DFT results

When tetragonal Pd3FePt4 (P4/mmm, no. 123) (on the lattice of Mn3FePt4) is calculated with GGA-PBEsol, the magnetic moment is 0.45 μB per atom.
We ran r²SCAN on tetragonal Sr2Ca2As2O (I4/mmm, no. 139) and found that its magnetic moment is 0.00 μB per atom.
We ran r²SCAN on Co2SbPO6 (Cmcm) (remark: not the ground state) and found that its magnetic moment is 0.60 μB per atom.
When hexagonal ScCu3Al2 (P6/mmm, no. 191) is calculated with r²SCAN, the magnetic moment is 0.00 μB per atom.
When orthorhombic TiNb2WSe8 (Pmm2, no. 25) is calculated with BEEF-vdW (remark: doubtful), the magnetic moment is 0.09 μB per atom.
We ran r²SCAN on tetragonal Sc2P (P4/nmm, no. 129) and found that its magnetic moment is 0.10 μB per atom.
When ZnNiP2S6 (Cc) is calculated with r²SCAN+rVV10, the magnetic moment is 0.00 μB per atom.
When monoclinic Na5Ca7Co4N12 (C2, no. 5) is calculated with r²SCAN, the magnetic moment is 0.00 μB per atom.
We ran r²SCAN+U on monoclinic Mn2O(BO3) (P21/c, no. 14) and found that its magnetic moment is 0.00 μB per atom.
When tetragonal Rb2Li4O3 (I4/mmm, no. 139) is calculated with optB86b-vdW, the magnetic moment is 0.00 μB per atom.
We ran r²SCAN on V2Ga3 (P4/m) and found that its magnetic moment is 0.00 μB per atom.
When tetragonal Co4AgAl5 (P4/mmm, no. 123) is calculated with r²SCAN, the magnetic moment is 0.00 μB per atom.
We ran r²SCAN+U on Ni2VO3(PO4) (Cm) and found that its magnetic moment is 0.00 μB per atom.
When triclinic NaAg2UCl8 (P-1, no. 2) is calculated with r²SCAN+U, the magnetic moment is 0.08 μB per atom.
We ran r²SCAN on tetragonal Hf8Ga4N (P4/mmm, no. 123) and found that its magnetic moment is 0.00 μB per atom.
We ran r²SCAN+rVV10 on rhombohedral RbCu2PuBr6 (R-3, no. 148) and found that its magnetic moment is 0.00 μB per atom.